First-principles data

formula	symmetry	method	remark	result
Sc2InN3	P-3m1	PET-OMAD-S (machine-learned potential)	-	unit-cell volume (6 atoms) 69.67 Å³
Y2Ir3Zn	R-3m	r2SCAN	-	unit cell volume (hexagonal axes, Z = 3) 318.9 Å³
Ga6P2NAs3	P31m	PBE	-	unit cell volume (12 atoms) 244.4 Å³
CuScTi2S6	Cm	r2SCAN	-	unit cell volume 389.6 Å³; number of atoms in the cell 20; volume per atom 19.48 Å³
La2S3	Fddd	r2SCAN	-	conventional cell volume 2555 Å³; number of atoms in the cell 80
BaAs2	C2/c	r2SCAN+rVV10	-	unit cell volume (Z = 4) 373.3 Å³; volume per atom 31.11 Å³
Pd8Si2Bi	C2/m	r2SCAN	-	volume of the unit cell 345.2 Å³; number of atoms in the cell 22
RbScZnBr6	P312	r2SCAN	-	cell volume V 312.0 Å³; number of atoms in the cell 9
Hg3Te2Cl2	I2_13	MACE-MPA-0 (machine-learned potential)	-	unit cell volume 898.5 Å³; number of atoms in the cell 28
HfZrTi2As2	Cmcm	PET-OMAD-S (machine-learned potential)	-	conventional cell volume 408.8 Å³; number of atoms in the cell 24; volume per atom 17.03 Å³
Zr4NbC4	I4/m	PET-OMat-S (machine-learned potential)	-	unit cell volume 253.1 Å³; number of atoms in the cell 18; volume per atom 14.06 Å³
In5Mo2S4	R-3m	r2SCAN	-	conventional cell volume (hexagonal axes) 744.5 Å³; number of atoms in the cell 33
HfTiO4	Pmc2_1	PBEsol	-	cell volume (12 atoms) 219.6 Å³
ScTiMo4	F-43m	SCAN	-	volume of the conventional unit cell (24 atoms) 415.1 Å³
ZrVB2	Amm2	r2SCAN	-	unit cell volume 91.04 Å³; number of atoms in the cell 8
BaSrZr2S6	P-6m2	PBE+rVV10L	-	volume of the unit cell 247.2 Å³; number of formula units Z 1
Mn3Mo	Immm	SevenNet-0 (machine-learned potential)	doubtful: it relaxed to a cell whose proportions differ from the given one's by over 8%	cell volume V (8 atoms) 97.44 Å³; volume per atom 12.18 Å³
1T-SnSe2	-	rVV10	doubtful: it relaxed to a cell whose proportions differ from the given one's by over 8%	cell volume 81.08 Å³; number of formula units Z 1
Cd2Ta2O7	Fd-3m	r2SCAN	-	unit cell volume (88 atoms) 1122 Å³
EuH2	Fm-3m	PBEsol	-	conventional cell volume 163.9 Å³; number of formula units Z 4
Ti2N2O	Cmc21	MACE-MPA-0 (machine-learned potential)	-	unit cell volume (20 atoms) 337.1 Å³; volume per atom 16.86 Å³
Rb2Ge2SbBi	Cm	PBEsol	-	cell volume (12 atoms) 411.0 Å³
WMoS4	P-6m2	PET-OMat-S+D3(BJ) (machine-learned potential)	-	unit-cell volume 105.3 Å³; number of formula units Z 1
RbMn2PTe	I4mm	PBEsol	-	cell volume V 237.3 Å³; number of atoms in the cell 10